Simulation summary

Compound, Space group, Theory, Result
Ga₃Pr₃Ge₂O₁₀S₃, P-62c, HSEsol, conventional cell volume (42 atoms) 638.0 Å³
C12H22N10O8, P-1, r2SCAN+rVV10, conventional cell volume (Z = 1) 437.8 Å³; volume per atom 8.420 Å³
cesium sodium lanthanum chloride, P4/mmm, MACE-MPA-0 (machine-learned potential), conventional cell volume 353.0 Å³; number of atoms in the cell 10
BiSb, R-3m, r2SCAN+D4, conventional cell volume (hexagonal axes) 415.8 Å³; number of formula units Z 6
AlZrAu₂, Pmmn, DFT-r2SCAN, conventional cell volume 144.3 Å³; number of atoms in the cell 8
ordered MoTe₀.₅Se₁.₅, P2₁/m, r2SCAN+rVV10, conventional cell volume 264.2 Å³; number of atoms in the cell 12
VTaCu₆Se₈, P-4m2, MACE-MPA-0 (machine-learned potential), conventional cell volume (Z = 1) 369.2 Å³; volume per atom 23.07 Å³
AuYRb₂Cl₆, Fm-3m, SevenNet-0 (machine-learned potential), conventional cell volume 1253 Å³; number of atoms in the cell 40; volume per atom 31.33 Å³
ordered HgS₀.₂₅Se₀.₇₅, P3m1, Stillinger-Weber (force field), conventional cell volume (8 atoms) 218.7 Å³
CdSnS2, P4/mmm, r2SCAN+rVV10, conventional cell volume (4 atoms) 87.59 Å³
Sc3FeO, Pm-3m, DFT-PBEsol, conventional cell volume 78.29 Å³; number of atoms in the cell 5
cesium lead bromide, Cmcm, DFT-PBEsol, conventional cell volume 744.2 Å³; number of atoms in the cell 20
Ga₃Fe₄, I4/mmm, r2SCAN+rVV10, conventional cell volume (14 atoms) 178.7 Å³
ZnTl₄B₄O₉, C2, DFT-r2SCAN, conventional cell volume (36 atoms) 561.6 Å³
CuNaSe, P4/nmm, DFT (LDA), conventional cell volume (6 atoms) 105.2 Å³; volume per atom 17.53 Å³
YScRh, P21/m, DFT-r2SCAN, conventional cell volume (Z = 2) 135.6 Å³
A15 niobium-tin, -, LAK, conventional cell volume (Z = 2) 156.0 Å³
Pd₃Ti₃GeSi₂, Imm2, TPSS, conventional cell volume (18 atoms) 303.2 Å³; volume per atom 16.84 Å³
molybdenum dinitride, P6₄22, MACE-MPA-0 (machine-learned potential), conventional cell volume (Z = 3) 192.7 Å³; volume per atom 21.41 Å³
La₂Ba₂O₅, C2/m, DFT-HSE06, conventional cell volume 351.7 Å³; number of atoms in the cell 18
TiSc₂CaO₆, Imm2, DFT-PBEsol, conventional cell volume 240.6 Å³; number of atoms in the cell 20; volume per atom 12.03 Å³
Pd₂Mg₂TeSeO₁₂, C2, DFT-HSE06, conventional cell volume (36 atoms) 389.1 Å³
GaTi₃C, Cmcm, PET-OMAD-S (machine-learned potential), conventional cell volume (20 atoms) 275.6 Å³
MoWIr4Cd2, P4/mmm, DFT-r2SCAN, conventional cell volume 126.4 Å³; number of formula units Z 1; volume per atom 15.80 Å³